First-principles data

Within r²SCAN+rVV10, NaInGeSe4 [I222] is found to have a volume of the conventional unit cell (14 atoms) of 390.0 Å³.